{"compound": "Fr2PaI6", "space_group": "Fm-3m", "method": "r²SCAN+rVV10 shifted to the HSE06 gap", "threshold energy for direct absorption of 10 per micrometer [eV]": 5.19, "direct absorption coefficient at 589 nm [per μm]": 0.00, "limiting efficiency of a 0.5-micrometre-thick solar cell based on the direct absorption spectrum [%]": 0.1}
{"compound": "caesium heptafluoroxenate", "space_group": "P213, No. 198", "method": "r²SCAN shifted to the HSE06 gap + spin-orbit coupling", "threshold energy for direct absorption of 10 per micrometer [eV]": 4.38, "direct absorption coefficient at 589 nm [per μm]": 0.00, "limiting efficiency of a 0.5-micrometre-thick solar cell based on the direct absorption spectrum [%]": 0.0}